Computed values

We ran WC on hexagonal Na₃Ba₃SbBi₂ [P-62m] and found that its unit cell volume is 321.1 Å³ and its number of formula units Z is 1.
When Sr3Sc2ZrO9 [P-3m1] is calculated with r2SCAN meta-GGA, the volume of the conventional unit cell is 211.0 Å³, the number of formula units Z is 1 and the volume per atom is 14.07 Å³.
We ran r2SCAN+rVV10 on triclinic C₁₂H₈CdN₂O₃S₂ [P-1] and found that its conventional cell volume is 591.9 Å³, its number of atoms in the cell is 56 and its volume per atom is 10.57 Å³.
We ran PET-OMat-S (machine-learned potential) on monoclinic Al₆Se₇ [P2₁/m] and found that its unit cell volume (26 atoms) is 564.3 Å³ and its volume per atom is 21.70 Å³.
We ran r2SCANh on orthorhombic Cu₂HgSiS₄ [Pmn2₁] and found that its unit-cell volume is 307.5 Å³, its number of atoms in the cell is 16 and its volume per atom is 19.22 Å³.
When cubic Li₂AgIn [F-43m] is calculated with DFT (PBEsol), the volume of the conventional unit cell is 272.4 Å³ and the number of atoms in the cell is 16.
We ran MACE-MPA-0 (machine-learned potential) on orthorhombic YScTi₂V₂Ir₄ [C222] (remark: doubtful: it relaxed to a cell whose proportions differ from the given one's by over 8%) and found that its unit cell volume is 366.0 Å³, its number of formula units Z is 2 and its volume per atom is 18.30 Å³.
We ran DFT (PBE) on trigonal CuZnO₂ [P3m1] and found that its conventional cell volume (Z = 1) is 48.42 Å³.
When SnTiS4 [P3m1] is calculated with PBE+D3(BJ), the unit cell volume is 123.5 Å³ and the number of formula units Z is 1.
We ran DFT (PBE) on Ca2Sc3Ge2Si2 [P21/c] and found that its unit-cell volume (Z = 2) is 388.1 Å³ and its volume per atom is 21.56 Å³.
We ran r2SCAN meta-GGA on inverse Heusler Mn₂CoSi [F-43m] and found that its unit cell volume (16 atoms) is 179.2 Å³ and its volume per atom is 11.20 Å³.
We ran HSE06 hybrid DFT on tetragonal Na₂SiMoN₄ [I-4] and found that its volume of the conventional unit cell is 215.8 Å³ and its number of atoms in the cell is 16.
We ran r2SCAN meta-GGA on tetragonal Sr₂Pt₃ZnAs₄ [P-4m2] and found that its unit cell volume (Z = 1) is 201.2 Å³.
We ran DFT (PBE) on orthorhombic Ni₅AgIn₆ [Pmmm] and found that its cell volume V (Z = 1) is 222.5 Å³.
We ran r2SCAN meta-GGA on orthorhombic Ge₃HfSn₂S₉ [Cmmm] and found that its unit cell volume is 755.4 Å³ and its number of formula units Z is 2.
We ran r2SCAN meta-GGA on monoclinic ordered Mg₀.₅Cd₀.₅Se₀.₂₅Te₀.₇₅ [Cm] and found that its cell volume (16 atoms) is 522.2 Å³ and its volume per atom is 32.64 Å³.